Computed values

Task: estimate the r2SCAN+U result for ZrCr₂Ba₃O₉ (C2).
Answer: electron occupation of the 2p subshell per oxygen atom 5.1 and oxygen 2p band centre (filled states only, valence band top at zero) -2.45 eV

Task: estimate the r2SCAN meta-GGA result for Co₃Yb (R3̄m).
Answer: electron occupation of the 5d subshell per ytterbium atom 2.3, occupied Yb 5d band center relative to the Fermi level -2.89 eV, electron occupation of the 4f subshell per ytterbium atom 13.6, occupied Yb 4f band center relative to the Fermi level -0.57 eV, electron occupation of the 3d subshell per cobalt atom 7.7 and occupied Co 3d band center relative to the Fermi level -2.67 eV